tetragonal Y2MgSnN in P4/mmm, #123 by r2SCAN meta-GGA → energy above hull 126 meV/atom, cohesive energy 4.66 eV/atom, states at Fermi level 0.39 per eV per atom, unenhanced Sommerfeld coefficient 4.55 mJ/(mol K²), density 5.47 g/cm³, formation energy with spin-orbit coupling -1.065 eV/atom
orthorhombic V5W6Mo in Immm, #71 by r2SCAN meta-GGA → energy above hull 12 meV/atom, cohesive energy 6.49 eV/atom, states at Fermi level 0.57 per eV per atom, unenhanced Sommerfeld coefficient 16.2 mJ/(mol K²), density 13.74 g/cm³, formation energy with spin-orbit coupling -0.078 eV/atom
trigonal Nb4Au2CN in P-3m1, #164 by r2SCAN meta-GGA → energy above hull 62 meV/atom, cohesive energy 6.20 eV/atom, states at Fermi level 0.49 per eV per atom, unenhanced Sommerfeld coefficient 9.28 mJ/(mol K²), density 11.05 g/cm³, formation energy with spin-orbit coupling -0.589 eV/atom
orthorhombic Cu5As in Cmme, #67 by r2SCAN meta-GGA → energy above hull 51 meV/atom, cohesive energy 3.67 eV/atom, states at Fermi level 0.28 per eV per atom, unenhanced Sommerfeld coefficient 4.02 mJ/(mol K²), density 8.81 g/cm³
monoclinic Y4Cu5Zn3 in Pm, #6 by r2SCAN meta-GGA → energy above hull 4 meV/atom, cohesive energy 3.68 eV/atom, states at Fermi level 0.64 per eV per atom, unenhanced Sommerfeld coefficient 18.0 mJ/(mol K²), density 6.58 g/cm³
hexagonal Sc3RuPd2Ga3 in P-62m, #189 by r2SCAN meta-GGA → energy above hull 2 meV/atom, cohesive energy 4.71 eV/atom, states at Fermi level 0.61 per eV per atom, unenhanced Sommerfeld coefficient 12.87 mJ/(mol K²), density 7.21 g/cm³
Zr2Pd3Zn2 in C2/m by r2SCAN meta-GGA → energy above hull 74 meV/atom, cohesive energy 4.39 eV/atom, states at Fermi level 0.57 per eV per atom, unenhanced Sommerfeld coefficient 9.31 mJ/(mol K²), density 8.82 g/cm³
V4AuInC2 in P-6m2 by r2SCAN meta-GGA → energy above hull 57 meV/atom, cohesive energy 5.41 eV/atom, states at Fermi level 0.57 per eV per atom, unenhanced Sommerfeld coefficient 10.80 mJ/(mol K²), density 8.77 g/cm³, formation energy with spin-orbit coupling -0.451 eV/atom
tetragonal Mn4Pt15Al in P4/mmm, #123 by r2SCAN meta-GGA → energy above hull 5 meV/atom, cohesive energy 5.64 eV/atom, states at Fermi level 0.74 per eV per atom, unenhanced Sommerfeld coefficient 34.8 mJ/(mol K²), density 17.69 g/cm³, formation energy with spin-orbit coupling -0.530 eV/atom
Sr2Rh4PtB4 in Fmmm by r2SCAN meta-GGA → energy above hull 0.0 meV/atom, cohesive energy 5.75 eV/atom, states at Fermi level 0.09 per eV per atom, unenhanced Sommerfeld coefficient 2.4 mJ/(mol K²), density 8.66 g/cm³, formation energy with spin-orbit coupling -0.669 eV/atom
orthorhombic CaCu2Ga5 in Immm, #71 by r2SCAN meta-GGA → energy above hull 33 meV/atom, cohesive energy 3.29 eV/atom, states at Fermi level 0.26 per eV per atom, unenhanced Sommerfeld coefficient 4.80 mJ/(mol K²), density 6.29 g/cm³
Ti2CBi in Pmmn by r²SCAN+rVV10 → energy above hull 0.0 meV/atom, cohesive energy 5.71 eV/atom, states at Fermi level 0.36 per eV per atom, unenhanced Sommerfeld coefficient 3.36 mJ/(mol K²), density 7.47 g/cm³, formation energy with spin-orbit coupling -0.678 eV/atom